With MACE-MPA-0 (machine-learned potential), we obtain for Cd3BaTe4 (Pm-3m) a cell volume V of 268.1 Å³ and a number of atoms in the cell of 8. With r2SCAN+rVV10, we obtain for FeAs (I4/mmm) a cell volume V of 150.1 Å³ and a number of atoms in the cell of 8. Calculations on VScAg2S4 (Pmma) with r²SCAN yield a cell volume V (Z = 2) of 341.8 Å³. With r2SCAN+rVV10, we obtain for Mn2NH3S2 (P21/m) a cell volume V of 224.8 Å³ and a number of formula units Z of 2. Calculations on CrBiF6 (R-3) with PBEsol+U yield a cell volume V (hexagonal axes, 24 atoms) of 339.4 Å³. Calculations on CoV3Mo2 (R-3m) with SG4 yield a cell volume V (hexagonal axes, Z = 3) of 239.1 Å³. With AM05, we obtain for Ag3SbO4 (P-43n) a cell volume V of 243.8 Å³ and a number of formula units Z of 2. Calculations on VTlCsF2Br4 (I-4m2) with SevenNet-0 (machine-learned potential) yield a cell volume V (18 atoms) of 576.6 Å³ and a volume per atom of 32.04 Å³. Calculations on Cu2ZnIn2S5 (Cm) with SevenNet-0 (machine-learned potential) yield a cell volume V of 428.8 Å³ and a number of atoms in the cell of 20. Calculations on WCs4As2Se2 (Ccc2) with r²SCAN yield a cell volume V (144 atoms) of 6129 Å³ and a volume per atom of 42.56 Å³. With PET-OMAD-S (machine-learned potential), we obtain for Zr3HfP4 (Pm-3m) a cell volume V (8 atoms) of 142.3 Å³. With r²SCAN, we obtain for La3NiPd4 (P-6) a cell volume V of 174.2 Å³ and a number of atoms in the cell of 8.